Simulation summary

compound & space group & functional & cell volume [Å³] & number of atoms in the cell \\
\hline
RuPt & P-6m2 & PET-OMat-S (machine-learned potential) & 29.40 & 2 \\